| Crystal | Space group | Functional | Remark | Result |
|---|---|---|---|---|
| rhombohedral GeSn6C | R3m, rhombohedral | r2SCAN meta-GGA | - | conventional cell volume (hexagonal axes, Z = 3) 711.8 Å³ |
| sphalerite (ZnS) | - | DFT (PBEsol) | - | volume of the unit cell 153.2 Å³; number of formula units Z 4 |
| orthorhombic AgSr | Cmcm, orthorhombic | r2SCAN meta-GGA | - | volume of the conventional unit cell (8 atoms) 253.2 Å³ |
| cubic K2ReBr6 | Fm-3m | MACE-MPA-0 (machine-learned potential) | not the ground state | cell volume V (36 atoms) 1233 Å³; volume per atom 34.24 Å³ |
| tetragonal Ni4Ta3 | I4/mmm, tetragonal | r2SCAN meta-GGA | - | unit-cell volume (14 atoms) 191.4 Å³; volume per atom 13.67 Å³ |
| rhombohedral Al2BiLaO6 | R32, rhombohedral | CHGNet 0.3.0+D3(BJ) (machine-learned potential) | - | unit cell volume (hexagonal axes, 30 atoms) 326.1 Å³ |
| rhombohedral Rh3Se8 | R-3, rhombohedral | r2SCAN meta-GGA | - | unit-cell volume (hexagonal axes) 654.4 Å³; number of formula units Z 3 |
| tetragonal Na4Cs5Te4 | I4/mmm, tetragonal | r2SCAN+rVV10 | - | volume of the conventional unit cell (Z = 2) 1128 Å³ |